Simulation summary

AgS2 (space group P2/c) was studied in r2SCAN, where its LSPR quality factor −ε′/ε″ (λ = 633 nm) equals 0.51, its solar absorptance αs (opaque) equals 60 %, its fraction of daylight transmitted by a 10-nm-thick film equals 81 %, its energy width ΔE of the hyperbolic window equals 0.30 eV and its average interband ε₂ between 800 and 2500 nm equals 23.